First-principles data

With DFT (r2SCAN), we obtain for half-Heusler titanium cobalt antimonide (+0.75% biaxial strain parallel to (001)) an E_strain of 1.612 meV atom⁻¹ and an avg. in-plane stress (+ = tension) of 2.379 GPa. Calculations on V4O7 (space group P-1) with r2SCAN+U yield a ρ of 4.71 g/cm^3 and an energy above the lowest-energy combination of other phases of 2 meV atom⁻¹. With DFT (r2SCAN), we obtain for Ba3CaNb2O9 (space group P-3m1) a C11 of 238 GPa, a C12 of 79.0 GPa, a C13 of 80.4 GPa, a C33 of 213 GPa, a C44 of 82.1 GPa and a C14 of -8.0 GPa. Calculations on C3 Ge3 Sc4 Ti2 (space group No. 15) with DFT (r2SCAN) yield a barycentre of the filled part of the Ge 4p band referenced to the Fermi energy of -2.66 eV, a C 2p PDOS per atom integrated over occupied states of 3.4 and a barycentre of the filled part of the C 2p band referenced to the Fermi energy of -2.67 eV. Calculations on La1 Pt2 Zn3 (space group No. 12) with DFT (r2SCAN) yield an unscreened Drude plasma frequency ħω_p of 4.20 eV, a smallest principal value of unscreened ħω_p of 3.06 eV, a lowest plasmon energy of 12.16 eV, a localised surface plasmon Q factor (−ε1/ε2) for 633 nm light of 0.58, a solar absorptance at zero transmittance of 36 % and a luminous transmittance of a 10 nm thick film of 30 %. With r2SCAN+rVV10, we obtain for a configurationally random alloy of As₂S₀.₃₁₂Se₂.₆₈₈ (space group No. 14) a V/N of 25.9 A^3/atom. With DFT (r2SCAN), we obtain for C5 Ta2 Zr3 (space group No. 166) a calculated E_gap of 0.00 eV. Calculations on Ga2 Pd1 Pt2 Sr1 (space group No. 164) with DFT (r2SCAN) yield a N(EF) with SOC of 0.38 per eV per atom.